Computed values

Q: What does r2SCAN give for SnCdLi₂ [F4̄3m]?
A: The interband imaginary permittivity ε″ at 3 eV is 32 and the interband imaginary permittivity ε″ at 5 eV is 3.4.

Task: estimate the r2SCAN result for BaCo2Ga3Al6 [P6/mmm].
Answer: interband imaginary permittivity ε″ at 3 eV 22 and interband imaginary permittivity ε″ at 5 eV 7.6

Task: estimate the r²SCAN+U result for SrNiO₃ (strontium nickelate) [Pm3̄m].
Answer: interband imaginary permittivity ε″ at 0.5 eV 28, interband imaginary permittivity ε″ at 0.75 eV 13, interband imaginary permittivity ε″ at 1 eV 13, interband imaginary permittivity ε″ at 1.25 eV 10, interband imaginary permittivity ε″ at 1.5 eV 7.0 and interband imaginary permittivity ε″ at 2 eV 4.4

Q: What does r2SCAN give for Cu₆BaAs₂ [P4/mmm]?
A: The interband imaginary permittivity ε″ at 3 eV is 8.5 and the interband imaginary permittivity ε″ at 5 eV is 6.6.

Task: estimate the r2SCAN result for AuPd₂Sb [P4/mmm].
Answer: interband imaginary permittivity ε″ at 0.5 eV 46, interband imaginary permittivity ε″ at 0.75 eV 36, interband imaginary permittivity ε″ at 1 eV 35, interband imaginary permittivity ε″ at 1.25 eV 34, interband imaginary permittivity ε″ at 1.5 eV 27 and interband imaginary permittivity ε″ at 2 eV 20

Task: estimate the r2SCAN result for CrFeRh4Ga2 [P4/mmm].
Answer: interband imaginary permittivity ε″ at 0.5 eV 47, interband imaginary permittivity ε″ at 0.75 eV 32, interband imaginary permittivity ε″ at 1 eV 28, interband imaginary permittivity ε″ at 1.25 eV 29, interband imaginary permittivity ε″ at 1.5 eV 30 and interband imaginary permittivity ε″ at 2 eV 26

Task: estimate the r2SCAN result for Pd₈Mn₂S [P4/mmm].
Answer: interband imaginary permittivity ε″ at 0.5 eV 67, interband imaginary permittivity ε″ at 0.75 eV 52, interband imaginary permittivity ε″ at 1 eV 37, interband imaginary permittivity ε″ at 1.25 eV 35, interband imaginary permittivity ε″ at 1.5 eV 29 and interband imaginary permittivity ε″ at 2 eV 21

Task: estimate the r2SCAN result for Pt₆PdMg₅ [Immm].
Answer: interband imaginary permittivity ε″ at 0.5 eV 82, interband imaginary permittivity ε″ at 0.75 eV 48, interband imaginary permittivity ε″ at 1 eV 31, interband imaginary permittivity ε″ at 1.25 eV 24, interband imaginary permittivity ε″ at 1.5 eV 19 and interband imaginary permittivity ε″ at 2 eV 18

Task: estimate the r2SCAN result for InWHf₂ [P4/mmm].
Answer: interband imaginary permittivity ε″ at 0.5 eV 13, interband imaginary permittivity ε″ at 0.75 eV 28, interband imaginary permittivity ε″ at 1 eV 15, interband imaginary permittivity ε″ at 1.25 eV 15, interband imaginary permittivity ε″ at 1.5 eV 19 and interband imaginary permittivity ε″ at 2 eV 19

Task: estimate the r2SCAN result for Al₇C₃N₃ [P6₃mc].
Answer: interband imaginary permittivity ε″ at 3 eV 1.0 and interband imaginary permittivity ε″ at 5 eV 3.4

Task: estimate the r2SCAN result for SnAu₅Ag₄ [P4/mmm].
Answer: interband imaginary permittivity ε″ at 0.5 eV 107, interband imaginary permittivity ε″ at 0.75 eV 54, interband imaginary permittivity ε″ at 1 eV 31, interband imaginary permittivity ε″ at 1.25 eV 33, interband imaginary permittivity ε″ at 1.5 eV 18 and interband imaginary permittivity ε″ at 2 eV 10

Task: estimate the r2SCAN result for AuAsTeO₆ [P3̄1c].
Answer: interband imaginary permittivity ε″ at 0.5 eV 0.50, interband imaginary permittivity ε″ at 0.75 eV 1.7, interband imaginary permittivity ε″ at 1 eV 1.9, interband imaginary permittivity ε″ at 1.25 eV 2.0, interband imaginary permittivity ε″ at 1.5 eV 1.7 and interband imaginary permittivity ε″ at 2 eV 1.5